DFT results

1. P63/mmc Ru(10-11) on Fd-3m C(100): r2SCAN+rVV10 with HSE06 band edges (remark: this method failed a lab check: a barrier's change between two metals on one substrate) n-type barrier height 4.37 eV, p-type barrier height 0.935 eV
2. In6Ag3Sr in No. 11: DFT-r2SCAN electric field gradient V_zz at Sr 0.91 ×10²¹ V/m², η_Q(Sr) 0.43, size of the Sr NMR quadrupolar coupling C_Q 6.69 MHz, highest ν_NQR(Sr) 1.10 MHz